Computed values

Calculations on Mo₅W₄Ta (#123) with PBEsol yield a unit cell volume of 156.4 Å³ and a number of formula units Z of 1.

Calculations on FeVB₂O₆ (#148) with r2SCAN+U yield a unit cell volume (hexagonal axes) of 270.0 Å³, a number of formula units Z of 3 and a volume per atom of 9.000 Å³.

Calculations on SrZnOS (P63mc) with r2SCAN yield a unit cell volume (8 atoms) of 153.4 Å³.

Calculations on InPt₃ (#139) with HSE12s yield a unit cell volume (Z = 2) of 129.2 Å³ and a volume per atom of 16.15 Å³.

With MS1, we obtain for alpha-ThSiO₄ a unit cell volume (24 atoms) of 323.5 Å³.

Calculations on Ni₃Pt₂Co₂ (#12) with PBEsol yield a unit cell volume of 166.2 Å³ and a number of formula units Z of 2.

Calculations on ordered Sr₀.₅Ca₀.₅O (#166) with MACE-MPA-0 (machine-learned potential) yield a unit cell volume (hexagonal axes) of 189.7 Å³ and a number of atoms in the cell of 12.

With r2SCAN+rVV10, we obtain for ordered InAs₀.₇₅P₀.₂₅ (#215) a unit cell volume of 219.4 Å³, a number of atoms in the cell of 8 and a volume per atom of 27.43 Å³.

With PBEsol, we obtain for Mg2Cd3STe4 (R3m) a unit cell volume (hexagonal axes, 30 atoms) of 948.7 Å³ and a volume per atom of 31.62 Å³.

Calculations on Ga₂InZnBa (#44) with PBEsol yield a unit cell volume of 230.2 Å³ and a number of formula units Z of 2.

Calculations on ZnLiBO₃ (#15) with r2SCAN yield a unit cell volume (48 atoms) of 465.6 Å³.

Calculations on K₃NpO₈ (#14) with r2SCAN yield a unit cell volume (Z = 2) of 418.1 Å³.

Calculations on Sn₂NiTi₆ (#189) with r2SCAN yield a unit cell volume of 158.5 Å³ and a number of formula units Z of 1.

Calculations on KTeSe (#15) with r2SCAN+rVV10 yield a unit cell volume (24 atoms) of 873.1 Å³.

With AM05, we obtain for zinc-blende AlP (#216) a unit cell volume (Z = 4) of 164.8 Å³.

Calculations on TaTi (#123) with MACE-MPA-0 (machine-learned potential) (remark: doubtful: it relaxed to a cell whose proportions differ from the given one's by over 8%) yield a unit cell volume of 34.79 Å³ and a number of formula units Z of 1.

Calculations on AlGa₅Sb₆ (#8) with PBE yield a unit cell volume (Z = 2) of 732.5 Å³.

With SevenNet-l3i5 (machine-learned potential), we obtain for tetragonal TiPbO₃ (remark: doubtful: it relaxed to a cell whose proportions differ from the given one's by over 8%) a unit cell volume (5 atoms) of 70.77 Å³.

With PBEsol, we obtain for TiMoHf₂N₂ (#38) a unit cell volume (Z = 2) of 161.5 Å³.

With CHGNet 0.3.0 (machine-learned potential), we obtain for SnMn₃ (#194) a unit cell volume (8 atoms) of 119.0 Å³.

Calculations on Al₄NPAs₂ (#25) with PBE+D3(BJ) yield a unit cell volume (Z = 1) of 159.4 Å³.

Calculations on Ni2TlS2 (I4/mmm) with LDA yield a unit cell volume of 167.5 Å³ and a number of atoms in the cell of 10.

With r2SCAN+U, we obtain for MoMnO₃F₃ (#1) a unit cell volume (8 atoms) of 103.2 Å³.

With MS-B86bl, we obtain for InCuNi₂ (#225) a unit cell volume of 207.4 Å³ and a number of formula units Z of 4.

With PBE, we obtain for CuSr₂O₂Cl₂ (#139) a unit cell volume (14 atoms) of 257.0 Å³ and a volume per atom of 18.36 Å³.

Calculations on Cr₃MoNbC₂ (#8) with r2SCAN yield a unit cell volume of 150.1 Å³ and a number of atoms in the cell of 14.

Calculations on V6WSn (Pm-3) with HSE12 yield a unit cell volume (Z = 1) of 113.8 Å³ and a volume per atom of 14.22 Å³.

With r2SCAN, we obtain for InN (P-6m2) a unit cell volume (2 atoms) of 26.25 Å³ and a volume per atom of 13.13 Å³.

With HSE06, we obtain for double perovskite InBa₂SbO₆ a unit cell volume of 566.4 Å³ and a number of atoms in the cell of 40.

With LDA, we obtain for AlInN₂ (#31) a unit cell volume of 99.72 Å³, a number of formula units Z of 2 and a volume per atom of 12.46 Å³.

With TM, we obtain for Rb2TlTaSe4 (I-42m) a unit cell volume of 524.8 Å³ and a number of atoms in the cell of 16.

Calculations on In₃Ag₄Mg₂ (#166) with r2SCAN yield a unit cell volume (hexagonal axes, Z = 3) of 546.8 Å³.